DFT results

AlScCO (space group R-3m) was studied in DD-r²SCANH, where its computed bandgap energy equals 1.33 eV.

Within r²SCAN+U, Ba3CoNb2O9 (space group P-3m1) is found to have a crystallographic density D_x of 6.45 g/cc and a ΔE vs. competing phases of -37 meV per atom.